At the DFT-r2SCAN level, Mn2PdAl3 (P4/mmm, no. 123) shows a bulk modulus of 104 GPa.
According to DFT-r2SCAN, Ba3ZrNb4O15 (P4bm, no. 100) has a mean Bader charge (Ba) of 1.64 e, a mean Bader charge (Zr) of 2.69 e, a mean Bader charge (Nb) of 2.86 e and a mean Bader charge (O) of -1.27 e.
At the r²SCAN+rVV10 level, InN(11-20)/tetragonal BaTiO3(110) (remark: this method missed its lab check) shows a valence offset (film less substrate) of 1.32 eV and a conduction offset (film less substrate) of -0.83 eV.
At the DFT-r2SCAN level, diffusion of interstitial In in rock-salt magnesium oxide (Fm-3m, no. 225) (charge state +1) shows a migration barrier (in all three dimensions) of 1.19 eV.
At the DFT-r2SCAN level, ScMg2Pt (F-43m) shows a nearest neighbours (Mg–Mg) of 2.87 Å and a nearest neighbours (Sc–Pt) of 2.87 Å.
At the DFT-r2SCAN level, silver nitrate (R3m, no. 160) shows a field gradient Vzz (Ag) of 6.39 ×10²¹ V/m², a field gradient's asymmetry (Ag) of 0.00, a field gradient Vzz (N) of -0.80 ×10²¹ V/m², a field gradient's asymmetry (N) of 0.00, a quadrupole coupling size (N) of 0.394 MHz and a highest NQR line (N) of 0.296 MHz.
According to DFT-r2SCAN, Mn3FeIr4 (Pmmm, no. 47) has a states at Fermi level with spin-orbit coupling of 0.66 per eV per atom and a cohesive energy with spin-orbit coupling of 5.36 eV/atom.
At the r²SCAN+rVV10 with HSE06 band edges level, Te_i in CdZnTe2 (P-4m2, no. 115) (in the growth limit that most favours this defect) shows a formation energy with Fermi level in mid gap of 1.78 eV.
At the r²SCAN with HSE06's shift level, amorphous Ge21Sn12Se67 (remark: a learned potential made the glass) shows a refractive index at 1550 nm of 2.586.
At the r²SCAN+rVV10 level, TlIn2GaCl6 (R3, no. 146) shows a volume of 29 Å³/atom.
According to r²SCAN+rVV10, Rb2PbPuS4 (P2/m, no. 10) has a computed least direct gap of 0.63 eV.
According to DFT-HSE06, GdCuO3 (R-3c, no. 167) has a computed least direct gap of 2.36 eV.